Calculated properties

r²SCAN gives Cs4KF5 (space group I4) a cell volume of 509.9 Å³ and a number of atoms in the cell of 20.
TM predicts that HfAg2 (space group P6/mmm) has a cell volume of 53.74 Å³, a number of atoms in the cell of 3 and a volume per atom of 17.91 Å³.